Computed values

compound	symmetry	theory	result
monoclinic SmPuN2Br	P2_1/m, monoclinic	r²SCAN	unit cell volume 217.4 Å³; number of atoms in the cell 10; volume per atom 21.74 Å³
WReS2Se2	P-6m2	rev-vdW-DF2	unit cell volume 113.0 Å³; number of atoms in the cell 6